{"compound": "Ti4AuGeN2", "space_group": "P-6m2", "method": "r²SCAN", "remark": "metallic, and in good metals electrons carry most of the heat", "bulk over shear modulus": 2.12, "longitudinal sound speed [km/s]": 6.25, "transverse sound speed [km/s]": 3.37, "mean sound speed [km/s]": 3.76, "Debye temperature [K]": 475, "minimum lattice thermal conductivity [W/(m K)]": 1.3}
{"compound": "monoclinic Mo2LaSbO9", "space_group": "C2/c", "method": "r²SCAN", "bulk over shear modulus": 2.09, "longitudinal sound speed [km/s]": 3.95, "transverse sound speed [km/s]": 2.13, "mean sound speed [km/s]": 2.38, "Debye temperature [K]": 275, "minimum lattice thermal conductivity [W/(m K)]": 0.69}
{"compound": "Ca2Ir2Sn", "space_group": "C2/c", "method": "r²SCAN", "remark": "metallic, and in good metals electrons carry most of the heat", "bulk over shear modulus": 2.28, "longitudinal sound speed [km/s]": 4.02, "transverse sound speed [km/s]": 2.11, "mean sound speed [km/s]": 2.36, "Debye temperature [K]": 250, "minimum lattice thermal conductivity [W/(m K)]": 0.58}
{"compound": "tetragonal Sc4GeCAs", "space_group": "I4mm", "method": "r²SCAN", "remark": "metallic, and in good metals electrons carry most of the heat", "bulk over shear modulus": 1.55, "longitudinal sound speed [km/s]": 6.52, "transverse sound speed [km/s]": 3.84, "mean sound speed [km/s]": 4.25, "Debye temperature [K]": 476, "minimum lattice thermal conductivity [W/(m K)]": 1.1}
{"compound": "trigonal cesium hexachlorouranate(IV) (Cs2UCl6)", "space_group": "P-3m1", "method": "r2SCAN+U", "bulk over shear modulus": 1.97, "longitudinal sound speed [km/s]": 2.44, "transverse sound speed [km/s]": 1.34, "mean sound speed [km/s]": 1.50, "Debye temperature [K]": 138, "minimum lattice thermal conductivity [W/(m K)]": 0.27}
{"compound": "monoclinic Sc3AsSe", "space_group": "P21/m", "method": "r²SCAN", "remark": "metallic, and in good metals electrons carry most of the heat", "bulk over shear modulus": 1.76, "longitudinal sound speed [km/s]": 5.57, "transverse sound speed [km/s]": 3.17, "mean sound speed [km/s]": 3.52, "Debye temperature [K]": 375, "minimum lattice thermal conductivity [W/(m K)]": 0.85}
{"compound": "hexagonal Au3Ni2Ti3", "space_group": "P-62m", "method": "r²SCAN", "remark": "metallic, and in good metals electrons carry most of the heat", "bulk over shear modulus": 2.71, "longitudinal sound speed [km/s]": 4.62, "transverse sound speed [km/s]": 2.30, "mean sound speed [km/s]": 2.58, "Debye temperature [K]": 310, "minimum lattice thermal conductivity [W/(m K)]": 0.84}
{"compound": "monoclinic Ga4Cu2Pd3", "space_group": "C2/m", "method": "r²SCAN", "remark": "metallic, and in good metals electrons carry most of the heat", "bulk over shear modulus": 5.52, "longitudinal sound speed [km/s]": 4.28, "transverse sound speed [km/s]": 1.63, "mean sound speed [km/s]": 1.85, "Debye temperature [K]": 228, "minimum lattice thermal conductivity [W/(m K)]": 0.72}
{"compound": "hexagonal Zn3PdIr2Zr3", "space_group": "P-62m", "method": "r²SCAN", "remark": "metallic, and in good metals electrons carry most of the heat", "bulk over shear modulus": 3.39, "longitudinal sound speed [km/s]": 4.59, "transverse sound speed [km/s]": 2.11, "mean sound speed [km/s]": 2.38, "Debye temperature [K]": 275, "minimum lattice thermal conductivity [W/(m K)]": 0.74}
{"compound": "FeGaSbO6", "space_group": "C2/c", "method": "r2SCAN+U", "bulk over shear modulus": 2.01, "longitudinal sound speed [km/s]": 7.19, "transverse sound speed [km/s]": 3.93, "mean sound speed [km/s]": 4.39, "Debye temperature [K]": 592, "minimum lattice thermal conductivity [W/(m K)]": 1.7}
{"compound": "triclinic NbBaF6", "space_group": "P-1", "method": "r²SCAN", "bulk over shear modulus": 1.84, "longitudinal sound speed [km/s]": 3.83, "transverse sound speed [km/s]": 2.15, "mean sound speed [km/s]": 2.39, "Debye temperature [K]": 291, "minimum lattice thermal conductivity [W/(m K)]": 0.75}
{"compound": "tetragonal SnPd4Sc5", "space_group": "P4/mmm", "method": "r²SCAN", "remark": "metallic, and in good metals electrons carry most of the heat", "bulk over shear modulus": 3.07, "longitudinal sound speed [km/s]": 4.75, "transverse sound speed [km/s]": 2.27, "mean sound speed [km/s]": 2.55, "Debye temperature [K]": 285, "minimum lattice thermal conductivity [W/(m K)]": 0.73}
{"compound": "rhombohedral GaCdSbS", "space_group": "R3m", "method": "r2SCAN+rVV10", "bulk over shear modulus": 2.24, "longitudinal sound speed [km/s]": 4.21, "transverse sound speed [km/s]": 2.23, "mean sound speed [km/s]": 2.49, "Debye temperature [K]": 248, "minimum lattice thermal conductivity [W/(m K)]": 0.54}
{"compound": "rhombohedral SnGaCu", "space_group": "R-3m", "method": "r²SCAN", "remark": "metallic, and in good metals electrons carry most of the heat", "bulk over shear modulus": 3.38, "longitudinal sound speed [km/s]": 3.88, "transverse sound speed [km/s]": 1.79, "mean sound speed [km/s]": 2.01, "Debye temperature [K]": 225, "minimum lattice thermal conductivity [W/(m K)]": 0.58}
{"compound": "Mg3BN3", "space_group": "P63/m", "method": "r²SCAN", "bulk over shear modulus": 1.48, "longitudinal sound speed [km/s]": 9.54, "transverse sound speed [km/s]": 5.69, "mean sound speed [km/s]": 6.30, "Debye temperature [K]": 868, "minimum lattice thermal conductivity [W/(m K)]": 2.5}
{"compound": "hexagonal YCl3O12", "space_group": "P63/m", "method": "r²SCAN", "bulk over shear modulus": 2.50, "longitudinal sound speed [km/s]": 4.27, "transverse sound speed [km/s]": 2.18, "mean sound speed [km/s]": 2.44, "Debye temperature [K]": 305, "minimum lattice thermal conductivity [W/(m K)]": 0.85}
{"compound": "monoclinic IrY2CaO6", "space_group": "P21/c", "method": "r²SCAN", "bulk over shear modulus": 3.34, "longitudinal sound speed [km/s]": 5.58, "transverse sound speed [km/s]": 2.58, "mean sound speed [km/s]": 2.91, "Debye temperature [K]": 372, "minimum lattice thermal conductivity [W/(m K)]": 1.1}
{"compound": "tetragonal Ni2CoScC", "space_group": "P4/mmm", "method": "r²SCAN", "remark": "metallic, and in good metals electrons carry most of the heat", "bulk over shear modulus": 2.70, "longitudinal sound speed [km/s]": 6.49, "transverse sound speed [km/s]": 3.23, "mean sound speed [km/s]": 3.63, "Debye temperature [K]": 481, "minimum lattice thermal conductivity [W/(m K)]": 1.4}
{"compound": "rhombohedral rubidium iodate (RbIO3)", "space_group": "R3m", "method": "r²SCAN", "bulk over shear modulus": 1.59, "longitudinal sound speed [km/s]": 3.25, "transverse sound speed [km/s]": 1.90, "mean sound speed [km/s]": 2.11, "Debye temperature [K]": 236, "minimum lattice thermal conductivity [W/(m K)]": 0.56}
{"compound": "monoclinic BiNO6Se", "space_group": "C2/c", "method": "r2SCAN+rVV10", "bulk over shear modulus": 1.99, "longitudinal sound speed [km/s]": 3.37, "transverse sound speed [km/s]": 1.85, "mean sound speed [km/s]": 2.06, "Debye temperature [K]": 257, "minimum lattice thermal conductivity [W/(m K)]": 0.69}
{"compound": "trigonal ZnPt2Sc3", "space_group": "P-3m1", "method": "r²SCAN", "bulk over shear modulus": 3.27, "longitudinal sound speed [km/s]": 4.29, "transverse sound speed [km/s]": 2.00, "mean sound speed [km/s]": 2.25, "Debye temperature [K]": 256, "minimum lattice thermal conductivity [W/(m K)]": 0.67}
{"compound": "rhombohedral Ta3AsP6O24", "space_group": "R3", "method": "r²SCAN", "bulk over shear modulus": 1.54, "longitudinal sound speed [km/s]": 5.01, "transverse sound speed [km/s]": 2.96, "mean sound speed [km/s]": 3.27, "Debye temperature [K]": 402, "minimum lattice thermal conductivity [W/(m K)]": 1.0}
{"compound": "CaMg3Ag", "space_group": "Cmmm", "method": "r²SCAN", "remark": "metallic, and in good metals electrons carry most of the heat", "bulk over shear modulus": 1.82, "longitudinal sound speed [km/s]": 4.80, "transverse sound speed [km/s]": 2.70, "mean sound speed [km/s]": 3.01, "Debye temperature [K]": 308, "minimum lattice thermal conductivity [W/(m K)]": 0.67}
{"compound": "cubic calcium hexafluoroplumbate (CaPbF6)", "space_group": "Fm-3m", "method": "r²SCAN", "bulk over shear modulus": 2.54, "longitudinal sound speed [km/s]": 4.82, "transverse sound speed [km/s]": 2.45, "mean sound speed [km/s]": 2.74, "Debye temperature [K]": 301, "minimum lattice thermal conductivity [W/(m K)]": 0.73}
{"compound": "hexagonal SrLiP", "space_group": "P63/mmc", "method": "r²SCAN", "bulk over shear modulus": 1.20, "longitudinal sound speed [km/s]": 5.68, "transverse sound speed [km/s]": 3.57, "mean sound speed [km/s]": 3.93, "Debye temperature [K]": 416, "minimum lattice thermal conductivity [W/(m K)]": 0.90}
{"compound": "orthorhombic Al6Mn6Ti", "space_group": "Imm2", "method": "r²SCAN", "remark": "metallic, and in good metals electrons carry most of the heat", "bulk over shear modulus": 1.21, "longitudinal sound speed [km/s]": 6.55, "transverse sound speed [km/s]": 4.11, "mean sound speed [km/s]": 4.52, "Debye temperature [K]": 550, "minimum lattice thermal conductivity [W/(m K)]": 1.4}
{"compound": "orthorhombic Ag2PdLa2", "space_group": "Amm2", "method": "r²SCAN", "remark": "metallic, and in good metals electrons carry most of the heat", "bulk over shear modulus": 3.90, "longitudinal sound speed [km/s]": 3.27, "transverse sound speed [km/s]": 1.43, "mean sound speed [km/s]": 1.61, "Debye temperature [K]": 164, "minimum lattice thermal conductivity [W/(m K)]": 0.40}
{"compound": "cubic Ag7Te", "space_group": "Fm-3m", "method": "r²SCAN", "remark": "metallic, and in good metals electrons carry most of the heat", "bulk over shear modulus": 4.60, "longitudinal sound speed [km/s]": 3.38, "transverse sound speed [km/s]": 1.39, "mean sound speed [km/s]": 1.57, "Debye temperature [K]": 176, "minimum lattice thermal conductivity [W/(m K)]": 0.48}
{"compound": "haydeeite (Cu3MgO6H6Cl2)", "method": "r2SCAN+rVV10", "bulk over shear modulus": 1.78, "longitudinal sound speed [km/s]": 5.16, "transverse sound speed [km/s]": 2.92, "mean sound speed [km/s]": 3.25, "Debye temperature [K]": 441, "minimum lattice thermal conductivity [W/(m K)]": 1.3}
{"compound": "perovskite YGaO3", "space_group": "Pnma", "method": "r²SCAN", "bulk over shear modulus": 2.13, "longitudinal sound speed [km/s]": 7.22, "transverse sound speed [km/s]": 3.88, "mean sound speed [km/s]": 4.34, "Debye temperature [K]": 581, "minimum lattice thermal conductivity [W/(m K)]": 1.7}
{"compound": "melilite-type Be2LiNa2F7", "method": "r²SCAN", "bulk over shear modulus": 2.54, "longitudinal sound speed [km/s]": 5.10, "transverse sound speed [km/s]": 2.59, "mean sound speed [km/s]": 2.90, "Debye temperature [K]": 385, "minimum lattice thermal conductivity [W/(m K)]": 1.1}
{"compound": "triclinic C10H11NO2", "space_group": "P-1", "method": "r2SCAN+rVV10", "bulk over shear modulus": 2.02, "longitudinal sound speed [km/s]": 4.21, "transverse sound speed [km/s]": 2.30, "mean sound speed [km/s]": 2.57, "Debye temperature [K]": 374, "minimum lattice thermal conductivity [W/(m K)]": 1.2}